We ran r²SCAN+rVV10 on NpBi2Tl3Te6 (C2/m) and found that its magnetic moment is 0.00 μB/formula unit.

We ran r2SCAN on In3Hf2C4 (P6_3/mmc) and found that its magnetic moment is 0.00 μB/formula unit.

We ran r²SCAN+D3 on spinel Cr2CdO4 (remark: in its own antiferromagnetic order) and found that its magnetic moment is 0.00 μB/formula unit.

We ran r2SCAN on Fe2PdCuSb2 (P4mm) and found that its magnetic moment is 5.53 μB/formula unit.

When CaSrBa2 (F-43m) is calculated with r2SCAN, the magnetic moment is 0.00 μB/formula unit.

When NbInBa2O6 (Fm-3m) is calculated with r2SCAN, the magnetic moment is 0.00 μB/formula unit.

When RhCo2Ni (Pmm2) is calculated with rMS-RPBEl (remark: another spin order may be lower), the magnetic moment is 5.11 μB/formula unit.

When chalcopyrite FeCuS2 is calculated with AM05 (remark: in its own antiferromagnetic order), the magnetic moment is 0.00 μB/formula unit.

We ran r2SCAN on CoFe3Nb2 (P6_3/mmc) and found that its magnetic moment is 8.88 μB/formula unit.

We ran HSE06 on PtFe5 (Cmmm) and found that its magnetic moment is 15.75 μB/formula unit.

When BaVO3 (P21/m) is calculated with PBEsol (remark: another spin order may be lower), the magnetic moment is 1.0 μB/formula unit.

When β-pyrochlore Os2CsO6 is calculated with r²SCAN+D4 (remark: in its own antiferromagnetic order), the magnetic moment is 0.00 μB/formula unit.